First-principles data

Formula & Symmetry & Case & Functional & Optical reflectivity at a wavelength of 589 nm [%] & n at 589 nm & Extinction coefficient k at 589 nm & n at 193 nm & Extinction coefficient k at 193 nm \\
\hline
BaAg$_2$PbSSe$_3$ & Cm & lattice parameters set to BaAg$_2$GeSSe$_3$ values & DFT (PBEsol) & 28.10 & 2.969 & 0.874 & 1.470 & 1.896 \\
MoTaS$_4$ & P-6m2 & lattice parameters set to MoReS$_4$ values & rev-vdW-DF2 & 34.85 & 3.797 & 0.550 & 2.070 & 2.348 \\
ordered Ga$_{0.5}$In$_{0.5}$Sb$_{0.5}$As$_{0.5}$ & Pmm2 & - & v2-sregTM & 39.95 & 3.922 & 1.379 & 0.837 & 2.239 \\
Cs$_2$PdHgBr$_6$ & I4/mmm & - & LAK & 16.94 & 2.329 & 0.364 & 2.004 & 0.695 \\